Computed values

| crystal | symmetry | functional | result |
|---|---|---|---|
| Cs2GaH4F | P4/mmm | HSE | unit cell volume 165.3 Å³; number of formula units Z 1 |
| CeCoSi$_{3}$ | Fmm2 | DFT-LDA | unit cell volume (20 atoms) 307.9 Å³ |
| MgHf$_{4}$C$_{3}$ | R-3m | r²SCAN | conventional cell volume (hexagonal axes, 24 atoms) 368.4 Å³; volume per atom 15.35 Å³ |
| Ga$_{5}$P$_{2}$AsBi$_{2}$ | C2 | r2SCAN+SOC | unit-cell volume 496.6 Å³; number of formula units Z 2; volume per atom 24.83 Å³ |
| Pd$_{3}$Al | P6$_{3}$/mmc | HISS | conventional cell volume (8 atoms) 116.2 Å³ |
| InAlBSb$_{3}$ | Imm2 | HISS | cell volume V 318.4 Å³; number of atoms in the cell 12 |
| Pt2Mo-type VNi2 | Immm | PET-OMat-S (machine-learned potential) | cell volume (Z = 2) 68.50 Å³; volume per atom 11.42 Å³ |
| Hf$_{2}$ZrSSe$_{3}$Te$_{2}$ | Cm | rev-vdW-DF2 | cell volume V 474.9 Å³; number of atoms in the cell 18; volume per atom 26.38 Å³ |
| ZrSn$_{2}$S$_{2}$Se$_{4}$ | C2/m | r2SCAN+D3(BJ) | cell volume V (18 atoms) 453.9 Å³ |
| NbNi4Rh | Cm | r²SCAN | cell volume 146.4 Å³; number of formula units Z 2 |
| TiGe | F-43m | GGA-PBE | unit cell volume (8 atoms) 199.7 Å³; volume per atom 24.96 Å³ |
| Y$_{2}$AgO$_{4}$ | I4/mmm | MACE-MPA-0 (machine-learned potential) | unit cell volume (Z = 2) 191.5 Å³ |
| Al$_{5}$As$_{2}$Sb$_{3}$ | R-3m | GGA-PBEsol | volume of the unit cell (hexagonal axes, 30 atoms) 629.4 Å³ |
| TiNi | Pnma | HSE | unit cell volume (Z = 4) 106.4 Å³ |
| Cu3Au-type Pt$_{3}$Mn | - | GGA-PBE | volume of the conventional unit cell (Z = 1) 60.48 Å³ |
| C$_{4}$H$_{2}$N$_{4}$S$_{4}$ | C2/c | rVV10 | unit cell volume 790.2 Å³; number of atoms in the cell 56 |
| MgSn$_{2}$S$_{3}$ | Immm | r²SCAN | cell volume 270.4 Å³; number of formula units Z 2 |
| Ru2PAs | Pmc21 | GGA-PBE | conventional cell volume 117.8 Å³; number of formula units Z 2; volume per atom 14.73 Å³ |
| Sr$_{2}$AuAs | Fm-3m | MACE-MPA-0 (machine-learned potential) | cell volume (16 atoms) 452.9 Å³ |
| Mg$_{2}$HfTiO$_{6}$ | Fm-3m | GGA-PBE | volume of the unit cell 494.6 Å³; number of formula units Z 4 |
| CuSnO2 | P4mm | rev-vdW-DF2 | unit-cell volume 64.07 Å³; number of formula units Z 1 |
| RbHTeO3 | P-1 | r²SCAN | conventional cell volume (Z = 2) 205.6 Å³; volume per atom 17.13 Å³ |
| Cm$_{3}$NiPd$_{2}$ | Cmcm | r²SCAN | conventional cell volume 534.7 Å³; number of atoms in the cell 24; volume per atom 22.28 Å³ |
| B1 HfC | - | AM05 | unit cell volume 97.26 Å³; number of atoms in the cell 8 |
| NbIrIn | P-62m | GGA-PBEsol | conventional cell volume (Z = 3) 152.0 Å³; volume per atom 16.89 Å³ |
| AuSn | P4/mmm | PET-OMat-S (machine-learned potential) | cell volume V (Z = 1) 44.95 Å³ |
| HfNi3 | P63/mmc | r²SCAN | unit cell volume (Z = 2) 100.6 Å³; volume per atom 12.58 Å³ |
| In$_{4}$PAs$_{2}$Sb | Pm | MACE-MPA-0 (machine-learned potential) | conventional cell volume (8 atoms) 242.8 Å³; volume per atom 30.35 Å³ |
| Sn$_{2}$Si$_{2}$CGe$_{3}$ | Cmm2 | DFT-LDA | unit cell volume (Z = 4) 664.1 Å³ |
| SnGe | Imm2 | GFN1-xTB (tight binding) | unit-cell volume (16 atoms) 453.0 Å³ |
| Ag$_{2}$NiSn | P4/nmm | BEEF-vdW | cell volume V (Z = 2) 141.4 Å³ |
| Y$_{2}$PtCu | Amm2 | GGA-PBEsol | cell volume 169.5 Å³; number of atoms in the cell 8 |